Calculated properties

Cu2MnGeO4 (I-4) by r2SCAN+U (remark: the magnetic order is undecided) → largest atomic moment 4.06 μB, magnetisation 0.59 T, size of the spin polarisation at Fermi level 98 %, lead of parallel spins over the best other order 1 meV per magnetic atom
tetragonal F1 Mg1 P1 Sr1 (P4/nmm, no. 129) by DFT-r2SCAN → volume 20 Å³/atom
W5As4 (I4/m) by DFT-PBEsol → volume 17 Å³/atom
monoclinic ordered SrSe0.2S0.8 (C2/m, no. 12), at a temperature of 600 K by r2SCAN+rVV10 → lattice thermal conductivity (a) 3.6 W/(m K), lattice thermal conductivity (b) 4.2 W/(m K), lattice thermal conductivity (c) 3.7 W/(m K)
rhombohedral Al2 Ca1 O6 Ti1 (R-3, no. 148) by PET-OMat-S (machine-learned potential) → volume 12 Å³/atom
tetragonal Ca4 Co2 N4 Sr1 (P4/ncc, no. 130) by DFT-r2SCAN → net magnetic moment 0.0 μB/atom
PdZrTe2 (P21/c) by r2SCAN+rVV10 → states at the Fermi level 0.12 per eV per atom
Cr0.25Fe0.75B4 (Pnnm), random alloy by DFT-r2SCAN → volume 7 Å³/atom